Simulation summary

We ran r²SCAN on Li2AgMn2SiTe6 in C2 and found that its unit cell volume is 727.0 Å³ and its number of formula units Z is 2. We ran r²SCAN on UIr2 in P63/mmc and found that its unit cell volume is 214.7 Å³, its number of formula units Z is 4 and its volume per atom is 17.89 Å³. When Fe3Al2Si3 in P-1 is calculated with r²SCAN, the volume of the conventional unit cell is 191.2 Å³ and the number of formula units Z is 2. When Ti7CdB12Sb in P3m1 is calculated with r²SCAN, the volume of the conventional unit cell is 215.2 Å³, the number of atoms in the cell is 21 and the volume per atom is 10.25 Å³. When La2ScGaO6 in C2/m is calculated with SevenNet-l3i5 (machine-learned potential), the unit-cell volume is 256.9 Å³ and the number of formula units Z is 2. We ran r²SCAN on Mg2SeTe in P3m1 and found that its volume of the unit cell (4 atoms) is 119.2 Å³ and its volume per atom is 29.79 Å³. We ran GGA-PBEsol on MnWSe4 in P2/c and found that its cell volume V (12 atoms) is 220.5 Å³. When HgZnSeTe in Pmm2 is calculated with GGA-PBEsol, the volume of the unit cell is 113.1 Å³ and the number of formula units Z is 1. When ZnNiGeO4 in P4_122 is calculated with r2SCAN+U, the volume of the unit cell (28 atoms) is 285.9 Å³ and the volume per atom is 10.21 Å³. When AcLaTl2Se3S in Pm is calculated with r²SCAN, the cell volume is 262.6 Å³, the number of formula units Z is 1 and the volume per atom is 32.83 Å³. We ran GFN1-xTB (tight binding) on Si4Ge3C in P-43m and found that its unit cell volume is 155.9 Å³ and its number of atoms in the cell is 8. When Sr2ZnInO5 in Cmc2_1 is calculated with r²SCAN, the cell volume V (Z = 4) is 488.9 Å³. When BaN2 (barium diazenide) in C2/c is calculated with r²SCAN, the unit cell volume is 221.7 Å³ and the number of formula units Z is 4. When LaFe2Ge2 in I4/mmm is calculated with MACE-MPA-0 (machine-learned potential), the unit cell volume (10 atoms) is 177.4 Å³. We ran PET-OMAD-S (machine-learned potential) on CsBiO2 in C2/c and found that its unit-cell volume is 380.8 Å³ and its number of formula units Z is 4. We ran GGA-PBEsol on FrOsF6 in R-3m and found that its unit cell volume (hexagonal axes, Z = 3) is 473.6 Å³. We ran r2SCANh on Ca8Zn7SnO16 in Cm and found that its cell volume (Z = 2) is 789.8 Å³. When B2NP in Pmn2_1 is calculated with GFN1-xTB (tight binding), the unit cell volume (Z = 2) is 70.50 Å³ and the volume per atom is 8.813 Å³. We ran r2SCAN+rVV10 on MnPtSe4 in P-1 and found that its unit cell volume is 127.3 Å³, its number of formula units Z is 1 and its volume per atom is 21.22 Å³. We ran DFT-LDA on BaCaP in Pnma and found that its unit cell volume (12 atoms) is 400.3 Å³. When HCl3 in P21/m is calculated with r2SCAN+D3(BJ), the unit cell volume (8 atoms) is 187.3 Å³. We ran r²SCAN on Mn3Co4Ge in Cmmm and found that its unit cell volume is 185.4 Å³ and its number of atoms in the cell is 16. We ran r²SCAN on Zr6RhN in P-1 and found that its unit-cell volume (8 atoms) is 155.3 Å³. When CdTi2C in R3m is calculated with DFT-LDA, the unit cell volume (hexagonal axes) is 169.5 Å³, the number of atoms in the cell is 12 and the volume per atom is 14.13 Å³. We ran HSE06+D3 on Cd2Al2S2Se3 in P-3m1 and found that its volume of the unit cell is 210.0 Å³ and its number of formula units Z is 1. When Sc5In4Sn in P4/mmm is calculated with GGA-PBEsol, the volume of the unit cell (10 atoms) is 216.7 Å³. When Au2InAlS4 in I-42m is calculated with r2SCAN+rVV10, the cell volume V (16 atoms) is 354.2 Å³ and the volume per atom is 22.14 Å³. When CaPdZn in Pnma is calculated with r²SCAN, the volume of the conventional unit cell is 239.3 Å³ and the number of formula units Z is 4. When K2GeAs2 in Ibam is calculated with r²SCAN, the unit cell volume (Z = 4) is 617.6 Å³. We ran r²SCAN on Hf5TaC6 in C2/m and found that its unit cell volume (Z = 2) is 293.0 Å³ and its volume per atom is 12.21 Å³. When NbOsSb in F-43m is calculated with DFT-LDA, the unit-cell volume (Z = 4) is 230.6 Å³. When BaFe2HgAs2 in P4mm is calculated with r²SCAN, the cell volume is 401.8 Å³ and the number of atoms in the cell is 18.